DFT results

Calculations on rhombohedral S [R-3] with revPBE (remark: it relaxed far from the starting structure) yield a cell volume (hexagonal axes) of 1109 Å³, a number of atoms in the cell of 18 and a volume per atom of 61.59 Å³.

Calculations on BaCuSF [#129] with r2SCAN yield a cell volume of 151.7 Å³ and a number of atoms in the cell of 8.

With HSE06, we obtain for NbVO5 [P4/nmm] a cell volume of 188.5 Å³, a number of atoms in the cell of 14 and a volume per atom of 13.46 Å³.

With rev-vdW-DF2, we obtain for NaCl-type CdSe a cell volume (Z = 4) of 185.1 Å³.

Calculations on intermetallic Rh5CdZnIn37 [#1] with r2SCAN yield a cell volume of 1040 Å³, a number of atoms in the cell of 44 and a volume per atom of 23.63 Å³.

With PET-OMat-S (machine-learned potential), we obtain for intermetallic Ru2CuNi [#47] a cell volume (Z = 1) of 50.61 Å³.

Calculations on B2 CoFe [#221] with PET-OMat-S (machine-learned potential) yield a cell volume of 22.96 Å³ and a number of atoms in the cell of 2.

Calculations on tantalum nitride (TaN) [#194] with r2SCAN yield a cell volume (Z = 2) of 42.38 Å³ and a volume per atom of 10.60 Å³.

With PBEsol+U, we obtain for scandium oxide (ScO2) [#12] a cell volume of 124.6 Å³ and a number of formula units Z of 4.

With PET-OMat-S (machine-learned potential), we obtain for intermetallic Ba2PtPd [#11] a cell volume of 249.2 Å³, a number of atoms in the cell of 8 and a volume per atom of 31.15 Å³.

Calculations on C16H8S3 [#19] with LDA yield a cell volume of 1110 Å³ and a number of atoms in the cell of 108.

With PBEsol, we obtain for Mg2Pb2SSe3 [#156] a cell volume of 244.9 Å³, a number of formula units Z of 1 and a volume per atom of 30.61 Å³.

With PBE, we obtain for intermetallic AlRh [#12] a cell volume of 112.7 Å³ and a number of atoms in the cell of 8.

With PET-OMat-S (machine-learned potential), we obtain for tantalum titanium carbide (TaTiC) [#156] a cell volume of 40.65 Å³ and a number of formula units Z of 1.

Calculations on MgGa2GeN4 [#121] with HSE06 yield a cell volume (Z = 2) of 184.2 Å³.

With r2SCAN+rVV10, we obtain for manganese cobalt boride (Mn3CoB2) [#42] a cell volume of 219.4 Å³ and a number of formula units Z of 4.

With AM05, we obtain for TiAl [P-6m2] a cell volume (Z = 1) of 32.52 Å³.

With r2SCAN+rVV10, we obtain for Rb2Cd2TeSe2 [#12] a cell volume of 485.7 Å³, a number of atoms in the cell of 14 and a volume per atom of 34.69 Å³.

With PBE, we obtain for intermetallic Pd2In3 [#164] a cell volume (5 atoms) of 103.4 Å³.

Calculations on intermetallic ZnY2Sc [#123] with r2SCAN yield a cell volume of 104.3 Å³ and a number of atoms in the cell of 4.

With PBE, we obtain for Ni2GeSi [#31] a cell volume of 103.8 Å³ and a number of formula units Z of 2.

With r2SCAN, we obtain for scandium ruthenium carbide (Sc3RuC4) [#71] a cell volume of 184.6 Å³ and a number of formula units Z of 2.

Calculations on intermetallic CuSn [#221] with PET-OMAD-S (machine-learned potential) yield a cell volume of 35.82 Å³ and a number of atoms in the cell of 2.

With vdW-DF2, we obtain for lutetium scandium indium nitride (Lu2Sc2InN5) [#160] a cell volume (hexagonal axes, 30 atoms) of 399.5 Å³.

With PBEsol, we obtain for Hf2Zr3BN4 [C2/m] a cell volume (20 atoms) of 241.2 Å³ and a volume per atom of 12.06 Å³.

With r2SCAN, we obtain for intermetallic YPdAg [#63] a cell volume (12 atoms) of 245.4 Å³.

Calculations on titanium vanadium gallium nitride (Ti3VGa2N2) [#156] with SG4 yield a cell volume of 98.65 Å³ and a number of formula units Z of 1.

With optB88-vdW, we obtain for indium gallium phosphide (In2GaP3) [#119] a cell volume of 300.0 Å³ and a number of atoms in the cell of 12.

Calculations on intermetallic KAuTl [#62] with r2SCAN yield a cell volume of 350.4 Å³, a number of formula units Z of 4 and a volume per atom of 29.20 Å³.

Calculations on intermetallic MgIrPdGa [#216] with r2SCAN yield a cell volume (Z = 4) of 230.6 Å³.

Calculations on Li3MoO3F3 [#146] with PBEsol yield a cell volume (hexagonal axes) of 305.4 Å³ and a number of formula units Z of 3.

Calculations on Hg2SSe [P-4m2] with r2SCAN+D3(BJ)-ATM yield a cell volume of 109.7 Å³, a number of atoms in the cell of 4 and a volume per atom of 27.42 Å³.